DFT results

| Compound | Symmetry | Theory | Result |
|---|---|---|---|
| ScBN2 | R3m | r²SCAN | cell volume V (hexagonal axes) 120.0 Å³; number of formula units Z 3; volume per atom 9.999 Å³ |
| tetragonal LaNiRuGe₂ | I-4m2 | HSE12s | cell volume V (10 atoms) 178.5 Å³ |
| cubic Pd₃PtCu₄ | Im-3m | r²SCAN | cell volume V (16 atoms) 212.2 Å³; volume per atom 13.27 Å³ |
| nickelphosphide (trinickel phosphide) | - | r²SCAN | cell volume V 340.2 Å³; number of formula units Z 8 |
| trigonal CsLiPtF₆ | P312 | r²SCAN | cell volume V (9 atoms) 160.0 Å³ |
| trigonal Hf₂SnSe₆ | P-3m1 | r2SCAN+D3(BJ) | cell volume V (Z = 1) 230.5 Å³ |
| tetragonal PaPt₃Ge | I4mm | r²SCAN | cell volume V (10 atoms) 183.5 Å³; volume per atom 18.35 Å³ |
| Y3Ni2Si2 | Immm | r²SCAN | cell volume V 281.7 Å³; number of formula units Z 2; volume per atom 20.12 Å³ |
| trigonal InGaAlP₃ | P3m1 | rev-vdW-DF2 | cell volume V (6 atoms) 135.6 Å³ |
| rhombohedral AgInNCl | R3m | optB88-vdW | cell volume V (hexagonal axes) 217.0 Å³; number of atoms in the cell 12 |
| monoclinic La₂ZnSnO₆ | P2₁/c | r²SCAN | cell volume V 262.6 Å³; number of atoms in the cell 20 |
| orthorhombic Rb₂PdTe₂ | Immm | r2SCAN+rVV10 | cell volume V (10 atoms) 369.2 Å³ |
| cubic Cs₂NbI₆ | Fm-3m | r²SCAN | cell volume V 1583 Å³; number of formula units Z 4 |
| trigonal Sc₃SeI₄Cl₃ | P3m1 | r2SCAN+rVV10 | cell volume V (Z = 1) 352.4 Å³ |
| tetragonal Sr₂H₂BrCl | P4mm | rev-vdW-DF2 | cell volume V 124.0 Å³; number of formula units Z 1; volume per atom 20.67 Å³ |
| tetragonal LaLuNb₂O₈ | I-4 | r2SCAN+rVV10 | cell volume V 308.0 Å³; number of formula units Z 2 |
| clinoatacamite copper oxychloride | - | r2SCAN+U | cell volume V 377.6 Å³; number of formula units Z 4 |
| thallium indium disulfide-II | - | LDA | cell volume V (hexagonal axes) 270.6 Å³; number of atoms in the cell 12 |
| UAu2 | Cmmm | LDA | cell volume V (Z = 2) 113.9 Å³; volume per atom 18.99 Å³ |
| Ba2MgO3 | Immm | r²SCAN | cell volume V 211.7 Å³; number of atoms in the cell 12 |
| triclinic C₆H₁₇BiN₂O₅ | P-1 | HSE06+D3 | cell volume V (62 atoms) 546.9 Å³; volume per atom 8.820 Å³ |
| cubic ReNi₂In | Fm-3m | PBE | cell volume V (16 atoms) 226.3 Å³; volume per atom 14.14 Å³ |
| LaZn11 | I41/amd | r²SCAN | cell volume V 755.5 Å³; number of formula units Z 4 |
| hexagonal Sc₃Zn | P6₃/mmc | r²SCAN | cell volume V 169.9 Å³; number of formula units Z 2; volume per atom 21.24 Å³ |